* tetragonal VFeNi6 (space group P4/mmm): r2SCAN magnetic moment 0.00 μB/formula unit
* pyrochlore Lu2Ti2O7 (space group Fd-3m): r2SCAN magnetic moment 0.00 μB/formula unit